BaAgAsS4 (space group I-4) | r2SCAN+rVV10 | hole effective mass m<sub>h</sub>* in the (001) plane 2.9 m₀ | effective mass of holes in the c direction 2.3 m₀
PbHg2F8 (space group I-42m) | r2SCAN meta-GGA | hole effective mass m<sub>h</sub>* in the (001) plane 3.5 m₀ | effective mass of holes in the c direction 1.6 m₀
KMoF4 (space group P-1) | r2SCAN+U | hole effective mass along [110] 2.0 m₀
CaNiP2O7 (space group P-1) | r2SCAN+U | effective hole mass along a direction tilted 49° from the normal to the a–b plane 6.9 m₀ | hole effective mass m<sub>h</sub>* at 27° from [010] 30 m₀
monoclinic SrPt(PO<sub>4</sub>)<sub>2</sub> (space group C2/c, no. 15) | r2SCAN meta-GGA | m<sub>h</sub>* along b 2.1 m₀ | effective mass of holes in the c direction 3.0 m₀
Na2Li2OsO6 (space group P-31m) | r2SCAN meta-GGA | hole effective mass m<sub>h</sub>* in the (001) plane 3.3 m₀
tetragonal SrIn<sub>2</sub>Se<sub>4</sub> (space group I422, no. 97) | r2SCAN+rVV10 | hole effective mass m<sub>h</sub>* in the (001) plane 0.69 m₀ | effective mass of holes in the c direction 1.7 m₀
RbK2GaI4 (space group P2/m) | r2SCAN+rVV10 | hole effective mass m<sub>h</sub>* at 4° from [100] 2.6 m₀ | m<sub>h</sub>* along b 3.1 m₀ | effective hole mass along a direction tilted 4° from the normal to the a–b plane 6.1 m₀
edenharterite (TlPbAs<sub>3</sub>S<sub>6</sub>) | r2SCAN meta-GGA | effective mass of holes in the c direction 3.7 m₀ | hole effective mass along a 4.5 m₀ | m<sub>h</sub>* along b 4.7 m₀
C26H32N8O6S2 (space group P-1) | r2SCAN+rVV10 | hole effective mass m<sub>h</sub>* at 23° from [010] 12 m₀ | effective mass of holes in a direction inclined at 16° to [011] 38 m₀
Rb3Mg2NpS6 (space group C2/m) | r2SCAN+rVV10 | effective mass of holes in a direction inclined at 13° to [10−1] 7.1 m₀ | m<sub>h</sub>* along b 7.7 m₀ | hole effective mass at 20° from the a* axis 19 m₀
monoclinic Bi<sub>2</sub>CuTaO<sub>6</sub> (space group P2<sub>1</sub>/c, no. 14) | r2SCAN meta-GGA | m<sub>h</sub>* along b 1.2 m₀ | hole effective mass m<sub>h</sub>* at 8° from [100] 1.6 m₀ | effective hole mass along a direction tilted 8° from the normal to the a–b plane 3.0 m₀
HgB4O6F2 (space group P-1) | r2SCAN meta-GGA | effective mass of holes in a direction inclined at 15° to [110] 2.1 m₀ | effective hole mass along a direction tilted 12° from the normal to the a–b plane 15 m₀ | effective mass of holes in a direction inclined at 16° to [1−10] 24 m₀